VPd$_{2}$Au$_{6}$ (C2/m, monoclinic) | r²SCAN | ρλ along the worst axis: 21.7 ×10⁻¹⁶ Ω m²
selenium (C222$_{1}$, orthorhombic), -0.5% uniaxial strain along [100] | GW (G0W0@PBE) | computed E$_{gap}$: 1.44 eV; vs expt.: unstrained Se (hexagonal, P3121): band gap = 1.74 eV (300 K, direct)
AuAs$_{2}$ (C2/c, monoclinic) | r²SCAN | Im ε$_{inter}$ at ħω = 3 eV: 17 | Im ε$_{inter}$ at ħω = 5 eV: 9.1
Cs$_{4}$HI$_{2}$Br (P2/m, monoclinic) | r²SCAN+rVV10 | electric field gradient V$_{zz}$ at H: -0.013 ×10²¹ V/m² | electric field gradient asymmetry η at the hydrogen nucleus: 0.26 | magnitude of C$_{Q}$(H): 0.0009 MHz | max. NQR freq. (H): 0.0007 MHz | electric field gradient V$_{zz}$ at Br: -1.35 ×10²¹ V/m² | electric field gradient asymmetry η at the bromine nucleus: 0.52
Be$_{5}$CO$_{5}$ (Pmn2$_{1}$, orthorhombic) | r²SCAN | computed E$_{gap}$: 0.00 eV
W2AlB2 (P4/mbm) | r²SCAN | shortest B–B distance: 1.88 Å | shortest W–B bond length: 2.34 Å | shortest Al–B bond length: 2.36 Å
ZrNi3 on AlP(001) | r²SCAN | interfacial energy per unit area (γ$_{int}$): 0.88 J m⁻²
ZnAs (Pbca) | r²SCAN | centroid of the Zn-projected phonon DOS: 130 cm⁻¹ | centroid of the As-projected phonon DOS: 171 cm⁻¹
CoIr$_{2}$Ga$_{4}$ (R-3m, rhombohedral) | r²SCAN | mean atoms-in-molecules (AIM) basin volume for Co: 11.2 Å3 | mean atoms-in-molecules (AIM) basin volume for Ir: 21.2 Å3 | mean atoms-in-molecules (AIM) basin volume for Ga: 12.3 Å3
Ca$_{3}$LaAu$_{2}$ (Pmc2$_{1}$, orthorhombic) | r²SCAN | partial DOS of Ca 3d states at E$_{F}$ per eV and Ca atom: 0.41 | partial DOS of La 5d states at E$_{F}$ per eV and La atom: 1.24 | partial DOS of La 4f states at E$_{F}$ per eV and La atom: 0.13 | partial DOS of Au 5d states at E$_{F}$ per eV and Au atom: 0.039
BaRhGe (P4/nmm) | r²SCAN+rVV10 | CIELAB lightness L*: 67 | a* (CIELAB colour): 11 | CIELAB b* (+ yellow, − blue): 0.00 | C* (CIELAB color): 11
Sr$_{3}$Zn$_{2}$Ge$_{2}$ (C2/m, monoclinic) | r²SCAN | elastic stiffness constant C$_{11}$: 62.8 GPa | elastic stiffness constant C$_{12}$: 23.0 GPa | elastic stiffness constant C$_{13}$: 30.0 GPa | elastic stiffness constant C$_{22}$: 77.7 GPa | elastic stiffness constant C$_{23}$: 25.8 GPa | elastic stiffness constant C$_{33}$: 64.9 GPa